We ran r2SCAN meta-GGA on CaMgAu [P4/nmm] and found that its orbital-resolved DOS at EF for Ca 3d (eV⁻¹ per Ca atom) is 0.59 and its orbital-resolved DOS at EF for Au 5d (eV⁻¹ per Au atom) is 0.041. When BiAg₂TeO₆ [R3̄] is calculated with r2SCAN meta-GGA, the orbital-resolved DOS at EF for Ag 4d (eV⁻¹ per Ag atom) is 0.57, the orbital-resolved DOS at EF for Bi 6s (eV⁻¹ per Bi atom) is 0.42, the orbital-resolved DOS at EF for Bi 6p (eV⁻¹ per Bi atom) is 0.006, the orbital-resolved DOS at EF for Te 5s (eV⁻¹ per Te atom) is 0.006, the orbital-resolved DOS at EF for Te 5p (eV⁻¹ per Te atom) is 0.037 and the orbital-resolved DOS at EF for O 2p (eV⁻¹ per O atom) is 0.44. When La2Ni4Ga3Al [P-4m2] is calculated with r2SCAN meta-GGA, the orbital-resolved DOS at EF for La 5d (eV⁻¹ per La atom) is 0.82, the orbital-resolved DOS at EF for La 4f (eV⁻¹ per La atom) is 0.084, the orbital-resolved DOS at EF for Ni 3d (eV⁻¹ per Ni atom) is 0.58, the orbital-resolved DOS at EF for Ga 4s (eV⁻¹ per Ga atom) is 0.053, the orbital-resolved DOS at EF for Ga 4p (eV⁻¹ per Ga atom) is 0.62 and the orbital-resolved DOS at EF for Al 3p (eV⁻¹ per Al atom) is 0.57. We ran r2SCAN meta-GGA on Ta2RhPt [Cmmm] and found that its orbital-resolved DOS at EF for Ta 5d (eV⁻¹ per Ta atom) is 0.84, its orbital-resolved DOS at EF for Rh 4d (eV⁻¹ per Rh atom) is 0.34 and its orbital-resolved DOS at EF for Pt 5d (eV⁻¹ per Pt atom) is 0.20.